the study of a defect in DD-RSH-CAM (with r²SCAN's lattice and size correction) gives interstitial H in BaSi3O7 (P21) a DD-RSH-CAM donor ionization energy of 2.73 eV, a defect acceptor level above the VBM (DD-RSH-CAM) of 6.77 eV, a DD-RSH-CAM depth of the defect's deepest level from the nearer band edge of 2.73 eV and an E_f(H_i⁺) at the VBM (DD-RSH-CAM, relative to H₂ gas) of -4.82 eV.